Calculations on LaY3S4 in Cmmm, no. 65 with r²SCAN yield a volume of the conventional unit cell (16 atoms) of 355.0 Å³. Calculations on Pd3Cu in P63/mmc with MEAM (force field) yield a volume of the conventional unit cell (8 atoms) of 110.3 Å³.